Calculated properties

Q: What does GFN1-xTB (tight binding) give for NiSi [F-43m]?
A: The volume of the unit cell is 144.3 Å³ and the number of formula units Z is 4.

Q: What does GGA-PBE give for rhombohedral caesium germanium chloride?
A: The volume of the unit cell (hexagonal axes, Z = 3) is 508.4 Å³.

Q: What does r2SCAN+rVV10 give for K2CuCoCl6 [C2/m]?
A: The volume of the unit cell (20 atoms) is 448.6 Å³.

Q: What does PET-MAD-S 1.6 (machine-learned potential) give for In3AuP2Te2 [P-4m2, No. 115]?
A: The volume of the unit cell is 234.2 Å³ and the number of formula units Z is 1.

Q: What does r2SCAN meta-GGA give for InZn2Ba2 [C2/m, No. 12]?
A: The volume of the unit cell is 635.6 Å³ and the number of formula units Z is 4.

Q: What does GGA-PBEsol give for Cu2Co4Nb3Ta3 [I4/mmm, No. 139]?
A: The volume of the unit cell is 334.5 Å³ and the number of formula units Z is 2.

Q: What does r2SCAN+rVV10 give for Fe2Ga2S5 [P-3m1] (remark: not the ground state)?
A: The volume of the unit cell is 169.8 Å³, the number of formula units Z is 1 and the volume per atom is 18.87 Å³.

Q: What does GGA-PBEsol give for B19 TiPt [Pmma]?
A: The volume of the unit cell is 60.47 Å³, the number of atoms in the cell is 4 and the volume per atom is 15.12 Å³.